DFT results

C32H28Ag2F2N2O4 (P-1)
functional: r2SCAN+rVV10
m* of holes at 4° from the normal to (100): 22 m_e

BaY2PtO5 (P4/mbm)
functional: DFT-r2SCAN
hole effective mass mh* in the (001) plane: 3.6 m_e
c-axis hole mass mh,c: 1.8 m_e

rhombohedral PbBi2MgO6 (#146)
functional: DFT-r2SCAN
hole effective mass mh* in the (001) plane: 4.4 m_e
c-axis hole mass mh,c: 2.7 m_e

monoclinic Pr4CuO7 (#12)
functional: DFT-r2SCAN
m*h,b: 0.28 m_e
valence-band hole effective mass at an angle of 5° to a: 7.4 m_e

monoclinic C11H18BNO5 (#4)
functional: r2SCAN+rVV10
m*h,b: 2.5 m_e
effective hole mass parallel to a: 36 m_e

KLiNpCl5 (C2/c)
functional: r2SCAN+rVV10
hole eff. mass (2° from c): 3.7 m_e
m* of holes at 2° from the normal to (100): 50 m_e

tetragonal K2Ag2TiS4 (#132)
functional: r2SCAN+rVV10
hole effective mass mh* in the (001) plane: 0.53 m_e
c-axis hole mass mh,c: 1.7 m_e

Li3Ni3IO8 (R-3m)
functional: r2SCAN+U
hole effective mass mh* in the (001) plane: 5.0 m_e

tetragonal In2AlAs3 (#119)
functional: r2SCAN+rVV10
hole effective mass mh* in the (001) plane: 0.36 m_e
c-axis hole mass mh,c: 0.48 m_e

tetragonal TlFeBr4 (#141)
functional: r2SCAN+U+rVV10
hole effective mass mh* in the (001) plane: 2.5 m_e
c-axis hole mass mh,c: 42 m_e

monoclinic PdRuO4 (#14)
functional: DFT-r2SCAN
effective mass of holes at an angle of 12° to [101]: 2.1 m_e
m*h,b: 3.7 m_e
effective mass of holes at an angle of 12° to [10−1]: 5.7 m_e

Na4SeO5 (P-1)
functional: DFT-r2SCAN
valence-band hole effective mass at an angle of 5° to a: 21 m_e

monoclinic BiMgF5 (#14)
functional: DFT-r2SCAN
c-axis hole mass mh,c: 3.0 m_e
mh* (⊥ bc plane): 17 m_e
m*h,b: 17 m_e

PtSeS (C2/m)
functional: r2SCAN+rVV10
effective mass of holes at an angle of 19° to [101]: 0.85 m_e
m*h,b: 1.2 m_e
effective mass of holes at an angle of 15° to [10−1]: 2.1 m_e

trigonal SrPtGeO6 (#163)
functional: DFT-r2SCAN
hole effective mass mh* in the (001) plane: 1.0 m_e

monoclinic BaTeS2O8 (#12)
functional: DFT-r2SCAN
m*h,b: 7.5 m_e
valence-band hole effective mass at an angle of 4° to a: 8.8 m_e
mh at 4° to the (001) plane normal: 19 m_e

monoclinic Na2SnS2F2 (#12)
functional: DFT-r2SCAN
m*h,b: 0.25 m_e
effective mass of holes at an angle of 10° to [10−1]: 4.8 m_e
effective mass of holes at an angle of 28° to [101]: 14 m_e

KCuAuBr6 (P1)
functional: r2SCAN+rVV10
effective mass of holes at an angle of 8° to [10−1]: 8.5 m_e
effective mass of holes at an angle of 26° to [110]: 11 m_e

triclinic Li2NpSnCl8 (#2)
functional: r2SCAN+rVV10
hole eff. mass (4° from c): 0.62 m_e
effective mass of holes at an angle of 16° to [1−10]: 2.6 m_e
effective mass of holes at an angle of 12° to [110]: 9.3 m_e

monoclinic PaAt4 (#12)
functional: r2SCAN+rVV10
effective hole mass parallel to a: 27 m_e
m*h,b: 41 m_e

monoclinic Ac2NiMnO6 (#12)
functional: r2SCAN+U
m*h,b: 0.71 m_e
mh at 16° to the (001) plane normal: 0.76 m_e
valence-band hole effective mass at an angle of 16° to a: 0.77 m_e

triclinic K11Cd2Sb5 (#2)
functional: r2SCAN+rVV10
effective mass of holes at an angle of 25° to [111]: 7.3 m_e
effective mass of holes at an angle of 17° to [1−11]: 8.4 m_e
effective mass of holes at an angle of 11° to [10−1]: 22 m_e

monoclinic C12H13BN8 (#4)
functional: r2SCAN+rVV10
hole eff. mass (11° from c): 7.2 m_e
m*h,b: 8.9 m_e
m* of holes at 11° from the normal to (100): 18 m_e

monoclinic K2Y2PuS6 (#12)
functional: r2SCAN+rVV10
m*h,b: 0.84 m_e
valence-band hole effective mass at an angle of 2° to a: 1.4 m_e
mh at 2° to the (001) plane normal: 11 m_e